First-principles data

NaTmS2 (R-3m) (temperature: 600 K) was studied in r²SCAN, where its frequency at which the normalised accumulated lattice thermal conductivity for 100 nm crystallites reaches 50% equals 75 cm⁻¹ and its frequency at which the normalised accumulated lattice thermal conductivity for 100 nm crystallites reaches 90% equals 148 cm⁻¹.

Within r2SCAN+rVV10, CaInTe2 (P4/mmm) is found to have a Ca-3d N(EF) per eV per Ca atom of 0.063, an In-5s N(EF) per eV per In atom of 0.40, an In-5p N(EF) per eV per In atom of 0.15, a Te-5s N(EF) per eV per Te atom of 0.011 and a Te-5p N(EF) per eV per Te atom of 0.23.

Within vdW-DF-cx, FeZnPb2O6 (R3) is found to have an electronic DOS in a window of about ±0.2 eV centered on the Fermi energy of 0.274 states/eV per atom, a spin polarization near EF of -20.81 % and a largest atomic spin magnetic moment of 3.663 Bohr magnetons.

Within r²SCAN, Y4AgGa3 (Amm2) is found to have a density ρ of 5.79 g/cm3, a signed distance to the hull of all other phases (positive above) of 44 meV/atom, an atomization energy per atom of 4.09 eV atom⁻¹ and an electronic density of states at the Fermi level N(EF) of 0.67 per eV per atom.

Within r2SCAN+SOC, NdZnSbO (P4/nmm) (remark: The undoped crystal's own electrons and holes change the coefficient by 10 μV/K or more up to 10¹⁸ per cm³ at 300 K, up to 10¹⁹ at 600 K and up to 10²⁰ at 900 K, and the second set's often at heavier doping and lower temperature too. Those values, of which some even have their sign reversed, hang on the gap, and on giving electrons and holes the same relaxation time. r2SCAN usually makes a gap too narrow. In the DFT code and without spin-orbit coupling, HSE06 gives these bands a gap of 0.83 eV) is found to have an a-axis electrical conductivity per relaxation time σ/τ of the undoped material at 300 K of 0.024 ×10¹⁸ per Ω m s, an a-axis electrical conductivity per relaxation time σ/τ of the undoped material at 600 K of 0.65 ×10¹⁸ per Ω m s, an a-axis electrical conductivity per relaxation time σ/τ of the undoped material at 900 K of 2.6 ×10¹⁸ per Ω m s, an intrinsic σ/τ along c at 300 K of 0.0018 ×10¹⁸ per Ω m s, an intrinsic σ/τ along c at 600 K of 0.038 ×10¹⁸ per Ω m s and an intrinsic σ/τ along c at 900 K of 0.13 ×10¹⁸ per Ω m s.

CaAgAu2Al2 (P-3m1) was studied in r²SCAN, where its Bader volume averaged over Ca sites equals 14.3 Å³, its Bader volume averaged over Ag sites equals 18.5 Å³, its Bader volume averaged over Au sites equals 32.8 Å³ and its Bader volume averaged over Al sites equals 9.9 Å³.

Within SCAN, HfVSi2O7 (C2) (remark: doubtful: it includes the strain energy of another functional's geometry) is found to have a formation enthalpy of -3.16 eV atom⁻¹.

SbSc3S4Te2 (Cm) was studied in PET-MAD-S 1.6 (machine-learned potential), where its formation enthalpy equals -1.33 eV atom⁻¹.